[PET-OMAD-S (machine-learned potential)] K2Tl3InBr6 [C2, #5]: unit cell volume = 841.4 Å³, number of atoms in the cell = 24
[r²SCAN] CsCl-type ruthenium monosilicide [Pm-3m, #221]: unit cell volume (Z = 1) = 24.81 Å³, volume per atom = 12.40 Å³
[optB88-vdW] AgIn2 [P63/mmc]: unit cell volume (6 atoms) = 143.4 Å³
[r2SCAN+D3(BJ)] InH3 [Immm]: unit cell volume (Z = 2) = 93.06 Å³
[r²SCAN] SrYMn2O6 [P21/m]: unit cell volume (Z = 2) = 221.6 Å³
[PET-OMat-S+D3(BJ) (machine-learned potential)] In3GaSe4 [P3m1, #156]: unit cell volume (8 atoms) = 225.7 Å³, volume per atom = 28.21 Å³
[r2SCAN+rVV10] SnGe2Sb2Se6 [R3m, #160]: unit cell volume (hexagonal axes) = 855.7 Å³, number of formula units Z = 3
[PET-MAD-S 1.6 (machine-learned potential)] Hf2NbTi2C5 [Imm2, #44]: unit cell volume (20 atoms) = 226.4 Å³
[r²SCAN] Li4TeO5 [P-1, #2]: unit cell volume = 182.2 Å³, number of atoms in the cell = 20
[GGA-PBEsol] NaCuPS4 [I-4, #82]: unit cell volume = 314.1 Å³, number of atoms in the cell = 14
[r²SCAN] Sc3NiC4 [Immm]: unit cell volume = 177.6 Å³, number of atoms in the cell = 16
[vdW-DF3-opt2] ZrTe3 [Cmcm]: unit cell volume (Z = 4) = 449.3 Å³